First-principles data

Q: What does DFT-r2SCAN give for K4CePu3O12 in P-1?
A: The volume magnetization μ$_{0M}$ is 0.074 T.